| crystal | symmetry | theory | incompressibility [GPa] | measured |
|---|---|---|---|---|
| K2Mo3O10 | C2/c | r2SCAN | 25 | - |
| AuIr2Mg3Y3 | P-62m | r2SCAN | 92 | - |
| beta-AgI | - | PBE+D3 | 31 | bulk modulus = 24 GPa (β) |
| CrMnO8Sb2 | Cmmm | r2SCAN+U | 199 | - |